Simulation summary

Formula, Symmetry, Method, Remark, Result
Mg5CdO6, C2/m, r2SCAN meta-GGA, -, energy above the ground-state hull 55 meV atom⁻¹; E_coh per atom 4.85 eV atom⁻¹; density 4.56 g/cc
PuNH, #216, r2SCAN meta-GGA, -, energy above the ground-state hull 0.0 meV atom⁻¹; E_coh per atom 4.54 eV atom⁻¹; density 11.38 g/cc
C6H4ClN3O4, P21, r²SCAN+rVV10, -, energy above the ground-state hull 546 meV atom⁻¹; E_coh per atom 4.75 eV atom⁻¹; density 1.89 g/cc
LiCuI2, #122, r²SCAN+rVV10, -, energy above the ground-state hull 30 meV atom⁻¹; E_coh per atom 2.91 eV atom⁻¹; density 4.62 g/cc; DFT+SOC formation energy -0.734 eV atom⁻¹
NaLi2Np3S6, #12, r2SCAN meta-GGA, -, energy above the ground-state hull 25 meV atom⁻¹; E_coh per atom 4.82 eV atom⁻¹; density 5.77 g/cc; DFT+SOC formation energy -1.857 eV atom⁻¹
K3Ho(PO4)2, #11, r2SCAN meta-GGA, 4f levels left out, energy above the ground-state hull 0.0 meV atom⁻¹; density 4.07 g/cc
potassium hexachloroniobate(IV), #128, r²SCAN+rVV10, -, energy above the ground-state hull 0.0 meV atom⁻¹; E_coh per atom 3.80 eV atom⁻¹; density 2.69 g/cc
MnScF5, #15, r²SCAN+U, -, energy above the ground-state hull 42 meV atom⁻¹; density 3.26 g/cc